At the r²SCAN level, TaPtAl in F-43m shows an optical dielectric constant of 19.6, an ε$_{ionic}$ of 6.24, a real part of the refractive index of 4.43, an optical anisotropy Δn of 0.000, a sub-gap reflectivity R of 0.399 and an electronic polarizability α$_e$ of 11.3 Å³ per formula unit.